DFT results

Q: What does Boltzmann equation in r2SCAN give for Ga<sub>2</sub>OTi<sub>6</sub> (No. 225)?
A: The share of the lattice thermal conductivity that is tunnelling between modes at 300 K by the Boltzmann equation in r2SCAN is 2.85 %, the ratio of the best direction's lattice thermal conductivity to the worst's at 300 K by the Boltzmann equation in r2SCAN is 1.00, the lattice thermal conductivity in its worst direction at 300 K by the Boltzmann equation in r2SCAN is 12.88 W/(m K), the mean width of the phonons, as a share of their frequency, at 300 K by the Boltzmann equation in r2SCAN is 0.77 %, the mean lattice thermal conductivity at 300 K by the Boltzmann equation in r2SCAN is 12.88 W/(m K) and the mean lattice thermal conductivity in r2SCAN at 300 K in grains of 50 nm is 7.9 W/(m K).

Q: What does Boltzmann equation in r2SCAN give for Ag<sub>2</sub>BGaO<sub>4</sub> (No. 82)?
A: The share of the lattice thermal conductivity that is tunnelling between modes at 300 K by the Boltzmann equation in r2SCAN is 19.92 %, the ratio of the best direction's lattice thermal conductivity to the worst's at 300 K by the Boltzmann equation in r2SCAN is 1.31, the lattice thermal conductivity in its worst direction at 300 K by the Boltzmann equation in r2SCAN is 1.22 W/(m K), the mean width of the phonons, as a share of their frequency, at 300 K by the Boltzmann equation in r2SCAN is 5.02 % and the mean lattice thermal conductivity at 300 K by the Boltzmann equation in r2SCAN is 1.47 W/(m K).

Q: What does Boltzmann equation in r2SCAN give for LiInSiO4 (Pnma)?
A: The share of the lattice thermal conductivity that is tunnelling between modes at 300 K by the Boltzmann equation in r2SCAN is 10.53 %, the ratio of the best direction's lattice thermal conductivity to the worst's at 300 K by the Boltzmann equation in r2SCAN is 1.34, the lattice thermal conductivity in r2SCAN at 300 K in the worst direction is 3.31 W/(m K), the mean width of the phonons, as a share of their frequency, at 300 K by the Boltzmann equation in r2SCAN is 4.37 % and the mean lattice thermal conductivity at 300 K by the Boltzmann equation in r2SCAN is 3.91 W/(m K).